Calculated properties

r2SCAN meta-GGA gives orthorhombic LuCuAl (Imma) a volume per atom of 17.4 Å3/atom.
r²SCAN+rVV10 gives monoclinic C40H32N2O2 (C2) a volume per atom of 9.3 Å3/atom.